Task: estimate the r2SCAN+rVV10 result for BaAg<sub>2</sub>BiSb in #129.
Answer: mean atomic volume 27.7 A^3/atom

Task: estimate the DFT (PBEsol) result for Pb3Nb2TiO9 in P-3m1.
Answer: mean atomic volume 12.8 A^3/atom